Compound; Space group; Functional; Remark; Result
largely disordered Zr3Pd deposited on Al2O3, with 7 interfacial O atoms per nm²; -; r²SCAN with HSE06 band edges; "a learned potential made the glass; doubtful"; φBp 5.109 eV
Ca2Ti2SnO8; C2/m; Hartree-Fock; -; volume 13 Å³/atom
Li3AtBr2; Cc; r²SCAN+rVV10; -; "average Bader charge of Li 0.89 e; average Bader charge of At -0.85 e; average Bader charge of Br -0.92 e"
H1 K1 Po1; Pm; r²SCAN+rVV10; -; "average Bader charge of K 0.79 e; average Bader charge of H -0.04 e; average Bader charge of Po -0.75 e"